Within PET-OMAD-S (machine-learned potential), Sr8Te3Se3 in C2/m is found to have a volume of the unit cell of 1030 Å³, a number of atoms in the cell of 28 and a volume per atom of 36.78 Å³.
Within LAK, antifluorite Mg₂Ge is found to have a unit cell volume of 260.6 Å³ and a number of formula units Z of 4.
tetragonal Li₂BaBiP in I4mm was studied in GGA-PBEsol, where its unit cell volume (Z = 2) equals 235.4 Å³.
rhombohedral Li₄Mg₂AuGa in R3m was studied in SevenNet-l3i5 (machine-learned potential), where its unit-cell volume (hexagonal axes, Z = 3) equals 416.8 Å³.
Within vdW-DF3-opt2, MgAl2S4 in R-3m is found to have a unit cell volume (hexagonal axes, Z = 3) of 431.5 Å³.
cubic BaSrFeSbO₆ in F-43m was studied in r²SCAN, where its unit cell volume equals 517.4 Å³ and its number of atoms in the cell equals 40.
Within r²SCAN, tetragonal In₄GaN₅ in I-4 is found to have a unit-cell volume of 293.1 Å³ and a number of formula units Z of 2.
SiP in R-3m was studied in HSE06+D3, where its cell volume (hexagonal axes, 12 atoms) equals 246.1 Å³.
Within GGA-PBEsol, orthorhombic HfPdCdZn in Pmmm is found to have a conventional cell volume (Z = 1) of 68.92 Å³ and a volume per atom of 17.23 Å³.
tetragonal Ag₂IBr in P4/nmm was studied in GFN1-xTB (tight binding), where its volume of the unit cell (8 atoms) equals 216.9 Å³ and its volume per atom equals 27.12 Å³.
tetragonal VWRu₂ in P4/mmm was studied in r²SCAN, where its unit cell volume equals 56.28 Å³ and its number of atoms in the cell equals 4.
Within r²SCAN, rhombohedral Pb₄SnSe₂Te₃ in R3m is found to have a conventional cell volume (hexagonal axes, Z = 3) of 964.4 Å³ and a volume per atom of 32.15 Å³.